First-principles data

HfRuIrGa (F-43m); DFT (r2SCAN) (remark: may be too low, without LO-TO splitting); frequency of the highest phonon mode: 236 cm⁻¹
Cs2LaBiS4 (P2/m, No. 10); r²SCAN+rVV10; average Bader charge of Cs: 0.79 e; average Bader charge of La: 1.92 e; average Bader charge of Bi: 1.38 e; average Bader charge of S: -1.22 e
Ta2WFe (P4/mmm); DFT (r2SCAN); perceptual lightness L*: 80; redness (a*): -1; b* (CIELAB color): 0.00; C*ab: 1
CaCo2P2 (P-3m1, No. 164); DFT (r2SCAN); interband ε2 at 3 eV: 4.5; interband ε2 at 5 eV: 7.1
Ba3SrNi (Cc, No. 9); r²SCAN+rVV10; net magnetization: 0.00 μB/atom
Ho3CuGeS7 (P63, No. 173); DFT (r2SCAN) (remark: signs depend on the cell's orientation); piezoelectric constant d14: -1.9 pC/N; piezoelectric constant d15: -6.8 pC/N; piezoelectric constant d31: -21.6 pC/N; piezoelectric constant d33: 63.2 pC/N
CsCl-type cobalt monosilicide; DFT (r2SCAN); volume per atom: 10.5 Å3/atom
ZrSnTe4 (Cmc21, No. 36), (021)-oriented surface; r²SCAN+rVV10; surface formation energy: 0.27 J/m²
A15 V3Ir (Pm-3n), (321) surface; DFT (r2SCAN); surface formation energy: 3.38 J/m²
Ba2LaTaO6 (C2/m, No. 12); DFT (r2SCAN) (remark: without LO-TO splitting); highest phonon wavenumber at q = 0 (without LO–TO splitting): 784 cm⁻¹
HfAuIn2 (P4/mmm); DFT (r2SCAN); average Bader charge of Hf: 1.39 e; average Bader charge of Au: -1.21 e; average Bader charge of In: -0.09 e
Ba2Co3F10 (C2/m, No. 12); r²SCAN+U shifted to the HSE06 gap; long-wavelength refractive index: 1.56; ion-clamped dielectric constant: 2.44; index of refraction at 589 nm: 1.57; birefringence in the long-wavelength limit: 0.007; refractive-index anisotropy at 589 nm: 0.007; Abbe number (νd): 76